compound  space group  theory  unscreened plasma energy of the conduction electrons [eV]  lowest plasmon excitation energy [eV]  solar energy absorption of an opaque layer [%]  T_vis of a 10 nm film [%]  mean imaginary part of the interband dielectric function from 800 to 2500 nm
RuPtZnAl  F-43m  r²SCAN  6.12  8.63  43  31  14